## Co3Ge2 (cobalt germanide) in R-3m
MACE-MPA-0 (machine-learned potential) results
lowest optical phonon frequency at Γ (imaginary shown as negative): 93.70 cm^-1

## Na2BO2(OH) in Pnma
r2SCAN results
EFG Vzz (H): 1.82 ×10²¹ V/m²
η of the EFG at H: 0.09
absolute value of eQV_zz/h at the hydrogen nucleus: 0.126 MHz
max. NQR freq. (H): 0.097 MHz
EFG Vzz (B): 2.59 ×10²¹ V/m²
η of the EFG at B: 0.53

## C14H13Cl2NO4 in P-1
r2SCAN+rVV10 results
energy above the convex hull: 334 meV atom⁻¹
cohesive energy per atom: 4.84 eV atom⁻¹
density ρ: 1.59 g/cm3

## NaMnBr2Cl in Cmcm
r2SCAN+U+rVV10 results
effective hole mass parallel to a: 0.60 m_0

## K3CoRh2Se6 (potassium cobalt rhodium selenide) in C2/m
r2SCAN shifted to the HSE06 gap results
index of refraction at 589 nm for light polarized perpendicular to the ab-plane: 3.18
refractive index at 589 nm for light polarized along b: 4.50
refractive index at 589 nm for light polarized along a: 4.51

## Mg3CaO4 in Cmmm
PBEsol results
calculated lowest direct band-gap energy E_dir: 4.043 eV

## Be2Sn2AsP3 in C2, at 600 K
r2SCAN results
lattice thermal conductivity: 12 W m-1 K-1
isotopically pure κph: 12 W m-1 K-1
lattice thermal conductivity at a grain size of 100 nm: 5.1 W m-1 K-1
phononic thermal diffusivity: 6.2 mm²/s
constant-volume heat capacity: 1.93 MJ/(m³ K)
heat-capacity-weighted relative anharmonic linewidth (% of phonon frequency): 0.96

## NdNi4Si in Cmmm, (010) surface, ending in Ni over 2 Ni
r2SCAN results
work function Φ: 4.90 eV

## PbMn2F6 (lead manganese fluoride) in P-31m
r2SCAN results
cell volume per atom: 15.4 Å3/atom

## YTiN2 in R-3m
r2SCAN results
unscreened free-carrier plasma energy ħω_p: 5.32 eV
smallest eigenvalue of the unscreened plasma frequency tensor: 5.14 eV
lowest plasmon frequency: 14.07 eV
−Re(ε)/Im(ε) at a wavelength of 633 nm: 0.03
percentage of solar radiation absorbed by an opaque slab: 49 %
visible light transmittance of a 10 nm film: 70 %

## Li4Sm3Ge4 (lithium samarium germanide) in Immm
r2SCAN results
Li root mean square displacement (1D RMSD) at 298 K: 0.112 Å
Sm root mean square displacement (1D RMSD) at 298 K: 0.082 Å
Ge root mean square displacement (1D RMSD) at 298 K: 0.087 Å

## intermetallic Mg4Rh3Ir in R-3m
LDA results
ΔEf: -0.38 eV atom⁻¹

## BaEu2(PO4)2 in R-3m
r2SCAN+U results
mean combined spin moment of each Eu atom and the polarization it induces: 6.99 Bohr magnetons

## Zr6N in P-31m
LDA results
remark: doubtful: it includes the strain energy of another functional's geometry
ΔEf: -0.66 eV atom⁻¹

## Ba2MgSnS5 (barium magnesium tin sulfide) in Cmc2_1
r2SCAN+rVV10 results
shear elastic modulus: 20.7 GPa
Young's modulus of elasticity: 53.4 GPa
ν: 0.29
density ρ: 4.12 g/cm3
bulk modulus of elasticity: 40.4 GPa
elastic anisotropy (universal index): 0.60

## LiRh2Al in Fm-3m
optB86b-vdW results
lowest optical phonon frequency at Γ (imaginary shown as negative): 169.4 cm^-1